Calculated properties

With r²SCAN with HSE06 band edges, we obtain for NiB on β-Ga2O3(010) (remark: this method failed its lab check) an electron injection barrier of 0.35 eV and a hole injection barrier of 3.84 eV.

With r²SCAN+SOC, we obtain for tetragonal Ni₁₂InSn₃ (P4/mmm, #123) a spin part of the magnetisation of 0.09 T.

With DFT-r2SCAN, we obtain for orthorhombic Cu₄ZnAl₃ (Pmma, #51) a plasma frequency ω_p of 6.42 eV, a √⟨v_F²⟩ of 10.8 ×10⁵ m/s, an interconnect figure of merit ρλ of 13.5 ×10⁻¹⁶ Ω m², a minimum plasma frequency of 6.10 eV, a ħω_p (max) of 6.94 eV and a ρ × λ (best axis) of 12.3 ×10⁻¹⁶ Ω m².

With SevenNet-l3i5 (machine-learned potential), we obtain for MgPdF6 (Fm-3m) a bulk modulus K of 76 GPa.

With DFT-PBEsol, we obtain for P substituting for As in CuAl3As2Se2 (P-4m2) (1 in 8) an energy of substitution of -0.28 eV.

Calculations on Cl_Te (site 2 of 4) in trigonal GeBi₄Te₇ (P3̄m1, #164) (1/21 substitution) with r²SCAN+rVV10 yield an energy of substitution of -0.35 eV.

Calculations on SrSO3 (Pnma) with DFT-r2SCAN yield a second-order elastic constant C11 of 102 GPa, a second-order elastic constant C12 of 28.0 GPa, a second-order elastic constant C13 of 28.8 GPa, a second-order elastic constant C22 of 128 GPa, a second-order elastic constant C23 of 47.6 GPa and a second-order elastic constant C33 of 132 GPa.

Calculations on triclinic CaLa₂Y₆ (P1̄, #2) with DFT-r2SCAN yield a ⟨q_Bader⟩(Ca) of 1.07 e and a ⟨q_Bader⟩(La) of -0.09 e.

With DFT-r2SCAN, we obtain for hexagonal LiN₃·H₂O (P6₃/mcm, #193) an energy spacing of the two uppermost valence bands of 0.22 eV.

With DFT-HSE06, we obtain for TlFe(CO3)2 (R-3) a calculated min. direct gap of 3.29 eV and a calculated band gap with SOC of 3.15 eV.

Calculations on Sc2Ru3Cu (R-3m) with DFT-r2SCAN yield an ε″ (interband, 3 eV) of 17 and an ε″ (interband, 5 eV) of 7.7.

With r²SCAN+rVV10, we obtain for monoclinic Mo₄S₇ (Pm, #6) a volumetric mass density of 4.88 g/cm3, an E_hull (compound itself excluded from the hull) of 60 meV per atom and a cohesive energy of 5.03 eV per atom.